{"compound": "AlB2-type scandium diboride", "space_group": "#191", "method": "GGA-PBEsol", "volume of the conventional unit cell [Å³]": 29.49, "number of formula units Z": 1, "volume per atom [Å³]": 9.830}
{"compound": "monoclinic CsRb3I8", "space_group": "#8", "method": "r²SCAN", "volume of the conventional unit cell [Å³]": 1286, "number of formula units Z": 2}
{"compound": "monoclinic Ca3LaMnBi5", "space_group": "#12", "method": "r²SCAN", "volume of the conventional unit cell (Z = 4) [Å³]": 1280}
{"compound": "Zr3Ru3VSi2", "space_group": "P-62m", "method": "r²SCAN", "volume of the conventional unit cell (9 atoms) [Å³]": 145.3}
{"compound": "monoclinic Cu2SnHfO4", "space_group": "#8", "method": "vdW-DF-cx", "volume of the conventional unit cell (16 atoms) [Å³]": 216.3, "volume per atom [Å³]": 13.52}
{"compound": "tetragonal Si5C2Ge3", "space_group": "#119", "method": "PET-OMAD-S (machine-learned potential)", "volume of the conventional unit cell [Å³]": 322.8, "number of atoms in the cell": 20}
{"compound": "AlB2-type tantalum diboride", "method": "PET-OMAD-S (machine-learned potential)", "volume of the conventional unit cell [Å³]": 27.10, "number of atoms in the cell": 3}
{"compound": "Ti5NbC3N3", "space_group": "P3m1", "method": "MACE-MPA-0 (machine-learned potential)", "volume of the conventional unit cell [Å³]": 120.3, "number of atoms in the cell": 12, "volume per atom [Å³]": 10.03}
{"compound": "triclinic BeAg2PbTe3Se", "space_group": "#1", "method": "r²SCAN", "volume of the conventional unit cell [Å³]": 236.8, "number of atoms in the cell": 8}
{"compound": "monoclinic Ti4CO5", "space_group": "#12", "method": "r²SCAN", "volume of the conventional unit cell [Å³]": 217.0, "number of atoms in the cell": 20, "volume per atom [Å³]": 10.85}
{"compound": "rocksalt sodium bromide", "method": "GGA-PBE", "volume of the conventional unit cell (8 atoms) [Å³]": 219.4}
{"compound": "monoclinic Lu4S4TeSe", "space_group": "#12", "method": "HISS", "volume of the conventional unit cell (20 atoms) [Å³]": 544.0}
{"compound": "cubic Mn3Te4", "space_group": "#227", "method": "r²SCAN", "volume of the conventional unit cell (Z = 8) [Å³]": 1590}
{"compound": "hexagonal Mn6PtAl2", "space_group": "#189", "method": "PET-OMat-S (machine-learned potential)", "volume of the conventional unit cell (9 atoms) [Å³]": 119.5, "volume per atom [Å³]": 13.28}
{"compound": "triclinic Cs2In2(Te4O10)(TeO3)2", "space_group": "#2", "method": "BEEF-vdW", "volume of the conventional unit cell [Å³]": 507.0, "number of atoms in the cell": 26}
{"compound": "monoclinic Mn2Au2O5", "space_group": "#11", "method": "r²SCAN+U", "volume of the conventional unit cell [Å³]": 444.6, "number of atoms in the cell": 36, "volume per atom [Å³]": 12.35}